Calculated properties

We ran r2SCAN+rVV10 with HSE06 band edges on a Sb-for-Ge substitution in low-temperature GeS$_2$ [Fdd2] (16b site (0.12, 0.11, 0.27), under growth conditions most favorable to the defect) and found that its formation energy with Fermi level in mid gap is 1.31 eV.
When interstitial Cu in enargite-type Cu$_3$PSe$_4$ (at the chemical potential limit most favorable to the defect) is calculated with r2SCAN with HSE06 band edges (remark: further charges may be stable), the formation energy with Fermi level in mid gap is 1.29 eV.
We ran r2SCAN with HSE06 band edges on a Be-for-B substitution in CuBSeS [Cc] (at the chemical potential limit most favorable to the defect) and found that its formation energy with Fermi level in mid gap is -0.43 eV.
When interstitial S in HgZn$_2$S$_3$ [Fdd2] (at the chemical potential limit most favorable to the defect) is calculated with r2SCAN with HSE06 band edges, the formation energy with Fermi level in mid gap is 1.71 eV.
When Sn on Ti's site in TiSn7O16 [Immm] (in the growth that favours it most) is calculated with r2SCAN with HSE06 band edges (remark: Its formation energy is below zero at every Fermi level, so either the crystal takes up this defect in bulk, or a competing phase that would limit it isn't listed), the formation energy with Fermi level in mid gap is -0.29 eV.
We ran r2SCAN with HSE06 band edges on interstitial Cu in MgSO4 [Pnma] (in the growth that favours it most) (remark: further charges may be stable) and found that its formation energy with Fermi level in mid gap is 2.33 eV.
We ran r2SCAN with HSE06 band edges on a S vacancy defect in Ag$_3$Cu$_3$P$_2$S$_8$ [P1] (1a (0.4, 0.5, 0.78), allowed μ$_i$ giving the lowest defect ΔH$_f$) (remark: further charges may be stable) and found that its formation energy with Fermi level in mid gap is 0.74 eV.
We ran r2SCAN+rVV10 with HSE06 band edges on O vacancy in Pd(NO3)2 [P21/c] (site 4e at 0.33 0.19 0.96, in equilibrium with the phases into which the crystal would decompose) and found that its formation energy with Fermi level in mid gap is 0.74 eV.
When a Cd vacancy defect in CdInSbTe [R3m] (at the chemical potential limit most favorable to the defect) is calculated with r2SCAN+rVV10 with HSE06 band edges (remark: further charges may be stable), the formation energy with Fermi level in mid gap is 1.30 eV.
We ran r2SCAN with HSE06 band edges on a H interstitial in CdZn$_7$Se$_8$ [F$\bar{4}$3m] (at the chemical potential limit most favorable to the defect) and found that its formation energy with Fermi level in mid gap is 1.92 eV.
We ran r2SCAN with HSE06 band edges on a H interstitial in Ca$_5$Si$_2$N$_6$ [C2/m] (at the chemical potential limit most favorable to the defect) and found that its formation energy with Fermi level in mid gap is 1.15 eV.
When a Tm-for-Mg substitution in MgGa$_2$SiAs$_4$ [I$\bar{4}$2m] (at the chemical potential limit most favorable to the defect) is calculated with r2SCAN with HSE06 band edges, the formation energy with Fermi level in mid gap is 1.96 eV.
When an Al-for-Si substitution in wurtz-kesterite Cu$_2$ZnSiS$_4$ (at the chemical potential limit most favorable to the defect) is calculated with r2SCAN with HSE06 band edges, the formation energy with Fermi level in mid gap is -0.18 eV.
When a La-for-Ti substitution in tetragonal BaTiO$_3$ [P4mm] (at the chemical potential limit most favorable to the defect) is calculated with r2SCAN with HSE06 band edges (remark: further charges may be stable; By its imaginary polar vibration the perfect crystal would distort at 0 K, and these numbers are for the undistorted form), the formation energy with Fermi level in mid gap is 1.41 eV.
We ran r2SCAN with HSE06 band edges on a P-on-Si antisite defect in KSi$_2$P$_3$ [C2/c] (at (0.22, 0.44, 0.63), Wyckoff 8f, defect E$_{form}$ minimized over allowed chemical potentials) and found that its formation energy with Fermi level in mid gap is 0.28 eV.
When a F-for-S substitution in Sr$_3$Te$_2$S [I4/mmm] (at the chemical potential limit most favorable to the defect) is calculated with r2SCAN+rVV10 with HSE06 band edges (remark: further charges may be stable), the formation energy with Fermi level in mid gap is -0.18 eV.
When a La-for-Ca substitution in SrCa$_5$S$_6$ [C2/m] (Wyckoff position 4g (0, 0.33, 0), chemical potential limit giving the lowest defect formation energy) is calculated with r2SCAN with HSE06 band edges (remark: further charges may be stable), the formation energy with Fermi level in mid gap is -0.86 eV.
When an Al-for-Ge substitution in chalcopyrite CdGeAs$_2$ [I$\bar{4}$2d] (at the chemical potential limit most favorable to the defect) is calculated with r2SCAN+rVV10 with HSE06 band edges, the formation energy with Fermi level in mid gap is 0.28 eV.
We ran r2SCAN+rVV10 with HSE06 band edges on an Al-for-Zr substitution in Zr$_2$SeS$_3$ [C2/m] (4i, frac. coords. 0.25 0 0.12, growth conditions minimizing the defect's E$_{form}$) (remark: further charges may be stable) and found that its formation energy with Fermi level in mid gap is 1.09 eV.
We ran r2SCAN+rVV10 with HSE06 band edges on a F-for-Te substitution in SrLaSbTe [R3m] (at the chemical potential limit most favorable to the defect) and found that its formation energy with Fermi level in mid gap is 0.84 eV.
When interstitial Ca in antiperovskite Ca$_3$BiN (at the chemical potential limit most favorable to the defect) is calculated with r2SCAN with HSE06 band edges (remark: further charges may be stable), the formation energy with Fermi level in mid gap is 3.70 eV.
When interstitial Mg in Ba2Mg3F10 [C2/m] (in the growth that favours it most) is calculated with r2SCAN with HSE06 band edges (remark: further charges may be stable), the formation energy with Fermi level in mid gap is -2.10 eV.
When Mg on Cu's site in Cu2MoSe4 [P-42m] (in the growth that favours it most) is calculated with r2SCAN+rVV10 with HSE06 band edges (remark: further charges may be stable), the formation energy with Fermi level in mid gap is 1.95 eV.
We ran r2SCAN+rVV10 with HSE06 band edges on a H interstitial in Cd$_3$BeSe$_4$ [P$\bar{4}$3m] (at the chemical potential limit most favorable to the defect) and found that its formation energy with Fermi level in mid gap is 1.62 eV.
We ran r2SCAN with HSE06 band edges on a Ru-for-C substitution in 4H-SiC (2a (0, 0, 0.19), allowed μ$_i$ giving the lowest defect ΔH$_f$) and found that its formation energy with Fermi level in mid gap is 6.08 eV.
We ran r2SCAN with HSE06 band edges on a Ge vacancy defect in Sr$_2$GeO$_4$ [Fddd] (at the chemical potential limit most favorable to the defect) (remark: further charges may be stable) and found that its formation energy with Fermi level in mid gap is 4.83 eV.
When a Ca vacancy defect in Ca$_2$VO$_4$Cl [Pbcm] (Wyckoff position 4d (0.36, 0.53, 0.25), growth conditions most favorable for the defect) is calculated with r2SCAN with HSE06 band edges, the formation energy with Fermi level in mid gap is 1.92 eV.
When a Co-for-Li substitution in Li$_2$SrGeS$_4$ [I$\bar{4}$2m] (at the chemical potential limit most favorable to the defect) is calculated with r2SCAN with HSE06 band edges, the formation energy with Fermi level in mid gap is 0.49 eV.
When a N-for-S substitution in AgBi$_2$InS$_5$ [Cmc2$_1$] (4a (0, 0.15, 0.92), allowed μ$_i$ giving the lowest defect ΔH$_f$) is calculated with r2SCAN with HSE06 band edges (remark: further charges may be stable), the formation energy with Fermi level in mid gap is 2.51 eV.
We ran r2SCAN with HSE06 band edges on O vacancy in CaGeO3 perovskite [Pnma] (site 8d at 0.21 0.54 0.71, in the growth that favours it most) and found that its formation energy with Fermi level in mid gap is 0.01 eV.
When Li on Ta's site in Li2TaNbO6 [R3] (in the growth that favours it most) is calculated with r2SCAN with HSE06 band edges (remark: further charges may be stable), the formation energy with Fermi level in mid gap is 2.90 eV.
When interstitial Se in PdSe [P4$_2$/mbc] (at the chemical potential limit most favorable to the defect) is calculated with r2SCAN with HSE06 band edges (remark: further charges may be stable), the formation energy with Fermi level in mid gap is 2.14 eV.